We ran MACE-MPA-0 (machine-learned potential) on tetragonal PtNiSi4 [P4/mmm] and found that its unit cell volume is 89.88 Å³ and its number of formula units Z is 1.
When tetragonal SnMgK2Te4 [I-42m] is calculated with DFT-r2SCAN, the unit cell volume (16 atoms) is 558.5 Å³ and the volume per atom is 34.91 Å³.
We ran DFT-HSE06 on monoclinic GaKSe2 [C2/c] and found that its unit cell volume (Z = 4) is 497.7 Å³.
We ran DFT-r2SCAN on Ni2PtAu9 [C2/m] (remark: doubtful) and found that its unit cell volume (Z = 2) is 393.9 Å³.
We ran MACE-MPA-0 (machine-learned potential) on HfSiO4 [R-3m] and found that its unit cell volume (hexagonal axes, Z = 6) is 823.4 Å³ and its volume per atom is 22.87 Å³.
We ran WC on CuPt-ordered Ga2PAs [R3m] and found that its unit cell volume (hexagonal axes) is 262.0 Å³ and its number of formula units Z is 3.
We ran DFT-PBEsol on monoclinic SnAg2 [C2/c] and found that its volume of the unit cell is 228.9 Å³, its number of formula units Z is 4 and its volume per atom is 19.07 Å³.
When rhombohedral ZnMgSSe [R3m] is calculated with DFT (LDA), the volume of the unit cell (hexagonal axes) is 265.8 Å³ and the number of atoms in the cell is 12.
We ran r2SCAN0 on triclinic Al7MnY8O24 [P-1] and found that its unit cell volume (40 atoms) is 406.0 Å³.
When orthorhombic Mo4WTa [Cmmm] is calculated with AM05, the unit-cell volume is 187.2 Å³, the number of atoms in the cell is 12 and the volume per atom is 15.60 Å³.
We ran DFT-PBEsol on cubic MnAgF3 [Pm-3m] (remark: not the ground state) and found that its unit cell volume (5 atoms) is 67.49 Å³.
We ran DFT-r2SCAN on NiW4S8 [P21/m] and found that its conventional cell volume (26 atoms) is 465.4 Å³.